DFT results

formula; space group; method; result
YNi3Si2; C2/m, no. 12; DFT-r2SCAN; "Y 4d partial density of states at the Fermi level per eV per Y atom 0.48; Ni 3d partial density of states at the Fermi level per eV per Ni atom 0.49; Si 3p partial density of states at the Fermi level per eV per Si atom 0.32"
MgMoRh6; P4/mmm, no. 123; DFT-r2SCAN; "imaginary dielectric function ε2 (interband only) at 3 eV 21; imaginary dielectric function ε2 (interband only) at 5 eV 6.1"